Simulation summary

According to r2SCAN meta-GGA, CuPtLa2Si4 in #38 has an EFG Vzz (Cu) of 0.65 ×10²¹ V/m², a quadrupole asymmetry parameter for copper of 0.70, a magnitude of the Cu quadrupole coupling constant of 3.46 MHz and a highest Cu NQR frequency of 1.87 MHz. At the HSE06 + SOC level, electron transport in Rb2PtF6 (rubidium hexafluoroplatinate(IV)) in #164 (remark: The electrons are so heavy that they may hop rather than move in bands, which the calculation assumes) shows a maximum PF/τ at 300 K of 19 ×10¹⁰ W/(m K² s), a maximum PF/τ at 600 K of 17 ×10¹⁰ W/(m K² s) and a maximum PF/τ at 900 K of 15 ×10¹⁰ W/(m K² s). At the r2SCAN meta-GGA level, PdRbTeO6 in #149 shows a g(EF) of 0.30 per eV per atom. At the HSE06 hybrid DFT level, CeNa2GeTe4 in #10 shows a calculated Eg^dir of 0.84 eV, a calculated band gap with SOC of 0.67 eV and a calculated minimum direct band gap with spin-orbit coupling of 0.70 eV. According to r2SCAN+rVV10, Bi3Pt2Sb in #4 has a C44 of 32.5 GPa, a C55 of 33.1 GPa, a C66 of 33.6 GPa, a C15 of -1.2 GPa, a C25 of 1.1 GPa and a C35 of -2.0 GPa. At the r2SCAN+rVV10 level, Ag2SbTe2 in P-1 shows a ⟨V_Bader⟩(Ag) of 20.2 Å^3, a ⟨V_Bader⟩(Sb) of 31.6 Å^3 and a ⟨V_Bader⟩(Te) of 34.3 Å^3. At the r2SCAN meta-GGA level, SrSeO3 (strontium selenite) in #62 shows a ⟨V_Bader⟩(Sr) of 17.0 Å^3, a ⟨V_Bader⟩(Se) of 13.6 Å^3 and a ⟨V_Bader⟩(O) of 15.3 Å^3. According to HSE06 hybrid DFT, Pt2Ni3In4 in P3m1 has a mean atomic volume of 18 A^3/atom.